Simulation summary

1. Cd$_{7}$Se$_{4}$Te$_{3}$ in R3m: DFT (PBEsol) enthalpy of formation -0.4 eV/atom
2. C$_{18}$H$_{16}$O$_{3}$ in P$\bar{1}$: r2SCAN+rVV10 formation energy relative to the convex hull 189 meV/atom, cohesive energy of the solid 5.15 eV/atom, density 1.38 g/cm3
3. MnCoRbCl$_{6}$ in P1: r2SCAN+U+rVV10 absolute value of the nuclear quadrupole coupling constant of cobalt 83.2 MHz, max. NQR freq. (Co) 17.3 MHz, manganese electric field gradient (V$_{zz}$) -3.72 ×10²¹ V/m², EFG asymmetry (Mn) 0.08, absolute value of the nuclear quadrupole coupling constant of manganese 29.7 MHz, max. NQR freq. (Mn) 8.90 MHz
4. 6H-TcBaO$_{3}$: DFT (r2SCAN) ΔE to next VB (same spin) 0.00 eV
5. Au$_{8}$La$_{2}$Ca in C2/m: DFT (r2SCAN) ratio of absorption cross-section to particle volume for a small sphere suspended in water at wavelengths of 400 to 700 nm 25 μm²/μm³, ratio of absorption cross-section to particle volume for a small sphere suspended in water at wavelengths of 700 to 1350 nm 4.7 μm²/μm³
6. YLaO$_{2}$ in R$\bar{3}$m: r2SCAN + SOC (remark: The undoped crystal's own electrons and holes change the coefficient by 10 μV/K or more up to 10²⁰ per cm³ at 300 K, up to 10²¹ at 600 K and up to 10²¹ at 900 K, and the second set's often at heavier doping and lower temperature too. Those values, of which some even have their sign reversed, hang on the overlap, and on giving electrons and holes the same relaxation time. r2SCAN can close a real gap. HSE06 gives these bands no gap) intrinsic σ/τ at 300 K 35 ×10¹⁸ per Ω m s, intrinsic σ/τ at 600 K 45 ×10¹⁸ per Ω m s, intrinsic σ/τ at 900 K 56 ×10¹⁸ per Ω m s
7. Ga$_{6}$PtSr in P4/mmm: DFT (r2SCAN) density of states at the Fermi level with spin-orbit coupling 0.26 per eV per atom
8. AgCr4SnSe8 in F-43m: DFT (r2SCAN) magnetic moment per atom 0.8 μB/atom
9. InLiSe$_{2}$ (11$\bar{2}$0) surface in R$\bar{3}$m, 11.7 Å film: optB88-vdW surface ionization potential (IP) 5.6 eV
10. NpCu$_{2}$Na$_{2}$S$_{4}$ in C2/m: DFT (r2SCAN) electron effective mass m* 3.00 m_0
11. bcc K(110)/orthorhombic RbO(011): r2SCAN+rVV10 with HSE06 band edges (remark: this method failed a lab check: a barrier's change between two metals on one substrate) electron barrier height 1.95 eV, hole barrier height 1.55 eV
12. V$_{2}$Er$_{2}$O$_{7}$ in Fd$\bar{3}$m: hybrid DFT (HSE06) (remark: 4f moments left out) maximum absolute site-projected moment within V spheres 0.83 μ_B